Simulation summary

Q: What does DFT-r2SCAN give for the (310) surface of Sr2DyCu2GaO7 (space group Ima2) (ending in Cu over Ga and, on the other side, ending in Cu over SrO2)?
A: The mean surface energy is 1.32 J/m² and the mean tensile surface stress averaged over directions is 0.1 N/m.

Q: What does DFT-r2SCAN give for a (110)-oriented surface of Er₅Au₂Sb (erbium gold antimonide) (space group I4/mcm, #140) (top layer Er₂Sb₂, then 2 Er and, on the other side, top layer 2 Er, then Au)?
A: The mean surface energy is 1.22 J/m² and the mean tensile surface stress averaged over directions is 1.5 N/m.

Task: estimate the DFT-r2SCAN result for the (10-10) surface of Pb5(PO4)3Cl (space group P63/m) (ending in Pb over 2 O and, on the other side, ending in Pb over O).
Answer: mean surface energy 0.45 J/m² and mean tensile surface stress averaged over directions 0.2 N/m

Q: What does DFT-r2SCAN give for a (100)-oriented surface of Ti₃Sn intermetallic (space group Pm3̄m, #221) (top layer 2 Ti, then TiSn and, on the other side, top layer TiSn, then 2 Ti)?
A: The mean surface energy is 1.65 J/m² and the mean tensile surface stress averaged over directions is 2.3 N/m.

Task: estimate the r2SCAN+U result for a (101̄1)-oriented surface of Sr₃Cr₂MoO₉ (strontium chromium molybdenum oxide) (space group P3̄m1, #164) (top layer SrO, then CrO₂, SrO and MoO₂ and, on the other side, top layer CrO₂, then SrO and MoO₂).
Answer: mean surface energy 1.48 J/m², filled surface states above valence top 0.85 eV and mean tensile surface stress averaged over directions -0.5 N/m

Task: estimate the r2SCAN+rVV10 result for a (001)-oriented Ag1 Ga1 Ge1 Se4 surface (space group I4̄, #82) (top layer Ge, then 2 Se and, on the other side, top layer 2 Se, then AgGa).
Answer: mean surface energy 0.64 J/m², filled surface states above valence top 0.11 eV, empty surface states below conduction bottom 0.29 eV and mean tensile surface stress averaged over directions 1.0 N/m

Q: What does DFT-r2SCAN give for the (110) surface of NiCo2S4 (space group Fd-3m) (ending in NiCoS2 over S and, on the other side, ending in S over Co)?
A: The mean surface energy is 1.18 J/m² and the mean tensile surface stress averaged over directions is 0.5 N/m.

Task: estimate the r2SCAN+rVV10 result for the (0001) surface of ZnAlSbTe (space group R3m) (ending in half a plane of Zn over Sb and, on the other side, ending in half a plane of Zn over Te).
Answer: mean surface energy 0.91 J/m² and mean tensile surface stress averaged over directions 0.5 N/m

Task: estimate the r2SCAN+U result for the (31-1) surface of Co2(OH)3Cl (space group C2/m) (ending in OHCl over 2 Co and, on the other side, ending in Co2O4H4 over OHCl).
Answer: mean surface energy 0.69 J/m², filled surface states above valence top 0.19 eV, empty surface states below conduction bottom 0.43 eV and mean tensile surface stress averaged over directions -0.1 N/m

Task: estimate the DFT-r2SCAN result for a (001)-oriented surface of SrPd₂Si₂ (strontium palladium silicide) (space group I4/mmm, #139) (top layer Sr, then Si and, on the other side, top layer Si, then 2 Pd).
Answer: mean surface energy 1.15 J/m² and mean tensile surface stress averaged over directions 0.4 N/m

Q: What does r2SCAN+rVV10 give for a (001)-oriented Cu2 Hg1 S2 Sn1 Te2 surface (space group C2, #5) (top layer half a plane of Te, then Hg and, on the other side, top layer half a plane of Te, then Cu)?
A: The mean surface energy is 0.50 J/m² and the mean tensile surface stress averaged over directions is 0.9 N/m.

Q: What does DFT-r2SCAN give for a (0001)-oriented surface of Ti₅Ga₃ intermetallic (space group P6₃/mcm, #193) (top layer Ti₃Ga₃, then 2 Ti and, on the other side, top layer 2 Ti, then Ti₃Ga₃)?
A: The mean surface energy is 1.85 J/m² and the mean tensile surface stress averaged over directions is 0.5 N/m.